Computed values

MgAl₂S₄/HfS₂ bilayer | r2SCAN+rVV10 with HSE06 band edges (remark: this method failed a lab check: barrier for holes) | valence band offset (bottom layer relative to the top layer) -0.941 eV
ZrSe3 on BiITe | r2SCAN+rVV10 with HSE06 band edges (remark: this method failed a lab check: barrier for holes) | valence band offset (bottom layer relative to the top layer) -0.00289 eV
HfNI/MoSeTe bilayer | r2SCAN+rVV10 with HSE06 band edges (remark: this method failed a lab check: barrier for holes) | valence band offset (bottom layer relative to the top layer) 0.272 eV
MgCl₂/GaS bilayer | r2SCAN+rVV10 with HSE06 band edges (remark: this method failed a lab check: barrier for holes) | valence band offset (bottom layer relative to the top layer) 2.40 eV
W₀.₇₅Mo₀.₂₅S₂/MoTe₂ bilayer | r2SCAN+rVV10 with HSE06 band edges (remark: this method failed a lab check: barrier for holes) | valence band offset (bottom layer relative to the top layer) 0.835 eV
BiOCl on ZrNI | r2SCAN+rVV10 with HSE06 band edges (remark: this method failed a lab check: barrier for holes) | valence band offset (bottom layer relative to the top layer) 2.83 eV
HfSeS/SnSe₂ bilayer | r2SCAN+rVV10 with HSE06 band edges (remark: this method failed a lab check: barrier for holes) | valence band offset (bottom layer relative to the top layer) -0.367 eV
ZrNCl/GaS bilayer | r2SCAN+rVV10 with HSE06 band edges (remark: this method failed a lab check: barrier for holes) | valence band offset (bottom layer relative to the top layer) 0.605 eV